DFT results

Calculations on Hf4TiN4 (I4/m) with WC (remark: doubtful: it includes the strain energy of another functional's geometry) yield a formation energy of -1.94 eV/atom.
Calculations on interstitial Nb in scheelite LuNbO4 (I41/a) with DFT-HSE06 yield a (2+/+) level relative to the valence band maximum of 3.34 eV, a (2+/+) level's depth below the conduction band minimum of 2.01 eV, a (0/−) level relative to the valence band maximum of 4.50 eV and a (0/−) level's depth below the conduction band minimum of 0.85 eV.
With PET-MAD-S 1.6 (machine-learned potential), we obtain for Ba2Ga4Se3STe4 (Pm, No. 6) a volume of 32.4 Å^3/atom.
With DFT-HSE06, we obtain for CsRb3Ag2P2 (Pm, No. 6) a calculated band gap of 1.69 eV.
With DFT-r2SCAN, we obtain for TaNb3Mn8 (P1, No. 1) a Ta 5d electron count per atom (filled states) of 4.1, a DOS-weighted average of E − EF over occupied Ta 5d states of -2.06 eV, a Nb 4d electron count per atom (filled states) of 4.4, a DOS-weighted average of E − EF over occupied Nb 4d states of -1.99 eV, a Mn 3d electron count per atom (filled states) of 5.7 and a DOS-weighted average of E − EF over occupied Mn 3d states of -2.86 eV.
With DFT-r2SCAN, we obtain for Pd7GaTe2 (I4/mmm, No. 139) a Fermi-level DOS including spin-orbit effects of 0.46 per eV per atom.
Calculations on YRhSi (Pnma, No. 62) with DFT-r2SCAN yield an rms Fermi velocity of 0.39 ×10⁶ m/s, an ω_log of 17 meV, a root-mean-square phonon energy ħω_2 weighted by electron–phonon coupling of 21 meV, an Eliashberg function moment 2∫ω α²F(ω) dω of 180 meV², an energy below which phonons contribute 50% of the EPC constant λ of 16 meV and a phonon cutoff energy of 44 meV.
Calculations on InS (P63/mmc) with r²SCAN + spin-orbit coupling yield a spin-orbit-induced spin splitting in the valence band of 0.00 meV, a valence-band spin-splitting constant of 0.00 eV Å, a spin-orbit-induced spin splitting in the conduction band of 0.00 meV and a linear spin-splitting coefficient of the conduction band of 0.00 eV Å.
With DFT-r2SCAN, we obtain for VCr3Rh4 (I4/mmm) an average spin moment ms per V site including the moments it induces of 0.67 μB.
Calculations on Rb2TeCl4I2 (I4/m) (on the lattice of Cs2TeCl4I2) with DFT-PBEsol yield a Hill-averaged shear modulus GH of 3.24 GPa, a VRH-averaged elastic modulus E of 8.53 GPa, an elastic constant C11 of 11.27 GPa, an elastic constant C12 of 4.59 GPa and an elastic constant C13 of 7.01 GPa.
Calculations on Ba2PbO3 (P21/c, No. 14) with DFT-HSE06 yield a net magnetic moment μ of 0.00 μ_B/atom.
With BEEF-vdW, we obtain for Ca4CuNi (Pmn21, No. 31) (remark: doubtful: it includes the strain energy of another functional's geometry) a formation energy of -0.13 eV/atom.
Calculations on the Ga0.375Al0.625N/Ga0.125Al0.875N interface on AlN(0001) with HSE06 + spin-orbit coupling yield a conduction-band offset (Ga0.125Al0.875N minus Ga0.375Al0.625N) of 0.390 eV, a calculated Eg(Al0.625Ga0.375N) of 4.692 eV and a calculated Eg(Al0.875Ga0.125N) of 5.327 eV.
Calculations on La5TlSe4 (I4/m, No. 87) with PET-OMat-S (machine-learned potential) yield a B0 of 58 GPa.
With DFT-r2SCAN, we obtain for HgNb2O6 (C2/m, No. 12) a G-modulus of 37 GPa and a Young's modulus E of 100 GPa.
With DFT-r2SCAN, we obtain for CuCrHfS4 (Imma) a Cu 3d electron count per atom (filled states) of 9.7, a Cu 3d-band center vs. VBM (occupied states) of -1.81 eV, a Cr 3d electron count per atom (filled states) of 4.7, a Cr 3d-band center vs. VBM (occupied states) of -2.59 eV, a Hf 5d electron count per atom (filled states) of 2.6 and a S 3p electron count per atom (filled states) of 4.7.
With DFT-HSE06, we obtain for S substituting for Cl in a sheet of LiO2Cl (1 in 8) a calculated max. energy gap near EF of 2.936 eV, a calculated electronic gap between occupied and empty levels of 2.936 eV and a cell spin magnetic moment of 1 μB.
Calculations on Sn4CdSe2Te3 (R3m) (on the lattice of Pb4CdSe2Te3) with GAM (remark: doubtful: the k-points may have missed a band edge, or a crossing of bands) yield a calculated band gap of 0.39 eV.
Calculations on Sr7Au3 (P63mc, No. 186) with Meep, on r²SCAN yield a wire-grid polarizer extinction ratio at 365 nm of 3.2 dB and a wire grid polarizer transmission (365 nm) of 39 %.
With DFT-PBEsol, we obtain for Ta2NbRu (P4/mmm, No. 123) (-0.75% (100) biaxial strain) (remark: without LO-TO splitting) a highest optical phonon frequency at Γ of 259 cm-1.
Calculations on In4SiO8 (C2/m, No. 12) (external pressure of 4 GPa) with DFT-r2SCAN (remark: doubtful) yield a directional harmonic mean hole mass ⟨1/mh*⟩⁻¹ of 3.792 m_e.
Calculations on AlS (P63/mmc) with r²SCAN+rVV10 shifted to the HSE06 gap yield a calculated absorption onset relative to the band gap of 1.04 eV, a direct absorption onset at α = 10 μm⁻¹ of 3.42 eV, a coefficient of direct absorption for 589 nm light of 0.00 per μm and an ideal solar cell efficiency η (thickness L = 0.5 μm, direct absorption) of 1.8 %.
With DFT-r2SCAN, we obtain for Mg2ZrPd8 (C2/m, No. 12) a Drude plasma frequency of 3.35 eV, a r.m.s. Fermi speed of 3.41 ×10⁵ m/s, a λ × ρ0 of 18.7 ×10⁻¹⁶ Ω m², a minimum plasma energy ħω_p of 2.80 eV, a largest intraband plasma frequency of 3.75 eV and a ρ × λ (best axis) of 16.9 ×10⁻¹⁶ Ω m².
Calculations on TaWMo (Fmm2, No. 42) with DFT-r2SCAN yield a Fermi-level DOS including spin-orbit effects of 0.44 per eV per atom.